Compound & Symmetry & System & Theory & Electronic specific-heat coefficient γ [mJ/(mol K²)] \\
\hline
Mn4BC & I422 & - & PBEsol+DMFT & 25.248 \\
Cr3N & P6_322 & - & PBEsol+DMFT & 12.864 \\
GaNbTa2N & Cmc2_1 & - & PBEsol+DMFT & 6.095 \\
Ni3PtS6 & R32 & - & PBEsol+DMFT & 15.74 \\
Co4HfAs2 & P4_2/mnm & (100) face, 10.4 Å slab & PBEsol+DMFT & 67.970 \\
Zn2Ni6N & Fm-3m & - & PBEsol+DMFT & 29.187 \\
CrMoIr2 & P2/m & on the lattice of CrFeIr2 & PBEsol+DMFT & 7.928 \\
Co3Pt & P-6m2 & - & PBEsol+DMFT & 81.64 \\
Ga2CuS4 & I-4 & - & PBEsol+DMFT & 11.529 \\
TiNiGeSi & Pmn21 & - & PBEsol+DMFT & 2.704 \\
Cu2AuGaSe4 & I-42m & -1% biaxial strain in the (100) plane & PBEsol+DMFT & 14.656 \\
Ti2V2C3 & C2/m & (001) surface, 9.9 Å film & PBEsol+DMFT & 19.663 \\